Calculated properties

HoNiSb (F-43m) was studied in vdW-DF-cx, where its unit cell volume equals 244.7 Å³ and its number of atoms in the cell equals 12.
LiAgPb2Cl6 (R3) was studied in MACE-MPA-0 (machine-learned potential), where its unit cell volume (hexagonal axes) equals 826.6 Å³ and its number of formula units Z equals 3.